We ran r2SCAN meta-GGA on Cu6Au5Sb in Immm and found that its states at Fermi level with spin-orbit coupling is 0.29 per eV per atom.

When Rb6BrF5 in No. 12 is calculated with r2SCAN+rVV10, the mean electron effective mass is 0.46 electron masses.

We ran r2SCAN meta-GGA on ScGa2Al6 in No. 12 and found that its unscreened plasma energy of free electrons is 6.66 eV, its least unscreened plasma energy over polarisations is 5.92 eV, its lowest plasmon is 15.11 eV, its plasmonic quality −ε1/ε2 at 633 nm is 0.65, its sunlight absorbed by an opaque piece is 21 % and its daylight through a 10 nm film is 9 %.

We ran r2SCAN meta-GGA on Ba4CaCuSi8B4O28 in No. 42 and found that its theoretical band gap is 2.08 eV.

We ran HSE06 hybrid DFT on a random alloy of La0.75Y0.25NbO4 in C2/c and found that its theoretical band gap with spin-orbit coupling is 5.33 eV, its theoretical least direct gap is 5.41 eV and its theoretical gap bowing is 0.04 eV.

We ran r2SCAN shifted to the HSE06 gap + spin-orbit coupling on AgBiSBr2 in Cmcm and found that its theoretical onset above band gap is 0.27 eV, its onset of direct absorption at 10 per μm is 2.09 eV, its direct absorption at 589 nm is 10 per μm and its efficiency of an ideal solar cell 0.5 μm thick by direct absorption is 25.3 %.

We ran CAM-B3LYP+SOC on In2Ti2O7 in No. 12 ((001) biaxial strain, ε = -2%) and found that its theoretical band gap is 8.02 eV.

When Ni3(AsO4)2 in No. 64 (T = 300 K) is calculated with r2SCAN+U, the median free path (heat carriers) is 81 nm, the median speed (heat carriers) is 3.5 km/s and the median lifetime (heat carriers) is 21 ps.

When CuAu-ordered Ga2AsP in No. 115 is calculated with r2SCAN meta-GGA, the largest longitudinal e is 0.23 C/m², the largest longitudinal d is 1.7 pC/N, the largest shear d is 3.0 pC/N, the size of hydrostatic d is 0.0 pC/N, the largest longitudinal g is 15.5 mV m/N and the largest thickness coupling k2 is 0.3 %.

When Na3YPa2Te6 in No. 12 is calculated with r2SCAN+rVV10, the mean Bader basin volume (Na) is 9.9 Å³, the mean Bader basin volume (Y) is 16.8 Å³, the mean Bader basin volume (Pa) is 24.4 Å³ and the mean Bader basin volume (Te) is 46.6 Å³.

We ran r2SCAN+rVV10 on the (001) surface of In4Sb3Se in I-42m (ending in 2 Sb over 2 In and, on the other side, ending in 2 In over SbSe) and found that its mean surface energy is 0.47 J/m² and its mean tensile surface stress averaged over directions is 1.6 N/m.

When As substituting for P in V3P in Pm-3n (1 in 8) is calculated with DFT (PBEsol), the density of states within about 0.4 eV of the Fermi level is 0.788 states/eV per atom.

We ran r2SCAN+rVV10 with HSE06 band edges on a C-site vacancy in C14H10N6S4Zn in No. 18 (Wyckoff position 4c at (0.1, 0.3, 0.12)) (remark: further charges may be stable) and found that its unpaired electrons (charge +1) is 1 and its unpaired electrons (charge 0) is 0.00.

We ran r2SCAN meta-GGA on NaEuW2O8 in No. 82 and found that its net magnetic moment is 0.50 μB per atom.

We ran r2SCAN+rVV10 on TaNb2Te4S2 in P3m1 and found that its sizes of spin moments (with spin-orbit coupling, Ta) is 0.31 μB, its sizes of spin moments (with spin-orbit coupling, Nb) is 0.49 μB and its net spin moment (with spin-orbit coupling) is 0.65 μB per formula unit.

We ran vdW-DF2 on Hf at a substitutional site in Au (site fraction 1/27) and found that its density of states within about 0.4 eV of the Fermi level is 0.362 states/eV per atom.

We ran r2SCAN+rVV10 on a (213) slab of MgBeSn2P4 in No. 82 (remark: may be polar) and found that its surface energy is 1.07 J/m².

We ran r2SCAN meta-GGA on a (01-12) slab of Y2(CN2)3 in No. 167 (terminated by N over C) and found that its theoretical gap at face is 4.02 eV.

We ran SG4 on Sr4Al3Ga3 in No. 38 and found that its formation energy is -0.30 eV per atom.

We ran r2SCAN meta-GGA on HfGe in No. 63 (remark: metallic, and in good metals electrons carry most of the heat) and found that its electronic thermal conductivity by Wiedemann Franz at 300 K is 27 W/(m K), its bulk over shear modulus is 2.03, its longitudinal sound speed is 4.42 km/s, its transverse sound speed is 2.41 km/s, its mean sound speed is 2.69 km/s, its Debye temperature is 305 K and its minimum lattice thermal conductivity is 0.75 W/(m K).

When cheremnykhite (Pb3Zn3V2TeO14) is calculated with r2SCAN meta-GGA, the strongest infrared line is 537 cm-1, the strongest infrared line's intensity is 3132 km/mol, the total infrared intensity is 15950 km/mol and the highest polar longitudinal frequency is 900 cm-1.

When η6-Cu5Sn4 in C2 is calculated with r2SCAN meta-GGA, the resistivity times mean free path along worst axis is 15.1 ×10⁻¹⁶ Ω m².

When Pb7Se6Te in R3m is calculated with DFT (PBEsol), the formation energy is -0.29 eV per atom.

We ran r2SCAN+rVV10 on Cs3SrCd2Br9 in P-3m1 and found that its mean Bader basin volume (Cs) is 41.1 Å³, its mean Bader basin volume (Sr) is 18.3 Å³, its mean Bader basin volume (Cd) is 16.5 Å³ and its mean Bader basin volume (Br) is 39.8 Å³.